Compound; Symmetry; Method; Result
Zn2GeO4; Imma; rigid-ion Morse (force field); "conventional cell volume 571.9 Å³; number of formula units Z 8; volume per atom 10.21 Å³"
Zn4TeSe3; P-43m, no. 215; r2SCAN+D3(BJ); "conventional cell volume 188.8 Å³; number of formula units Z 1"